With r2SCAN+rVV10, we obtain for Ba8 Br4 N3 P1 (R-3m) a theoretical energy band gap of 1.19 eV.

Calculations on Cd1 Ga2 Se3 Te1 (P1) with DFT-HSE06 yield a theoretical energy band gap of 2.18 eV.

With DFT-HSE06, we obtain for Cd1 Ga2 Se2 Te2 (C2) a theoretical energy band gap of 1.93 eV.

With DFT-HSE06, we obtain for HfTi5Sn4 (P4/m) a theoretical energy band gap of 0.00 eV.

Calculations on Ag2 Nb1 (P6/mmm) (12 GPa) with WC yield a theoretical energy band gap of 0.00 eV.

Calculations on the (001) surface of SrSeO4 (Cmcm) (11.3 Å film) with HSEsol yield a theoretical energy band gap of 5.86 eV.

With optB86b-vdW+SOC, we obtain for Ce2 H4 Te1 (R-3m) a theoretical energy band gap of 0.00 eV.

Calculations on the (11-20) surface plane of Co2 Ni1 Si4 Ti2 (P-3m1) (3.8-Å-thick slab) with DFT (LDA) yield a theoretical energy band gap of 0.00 eV.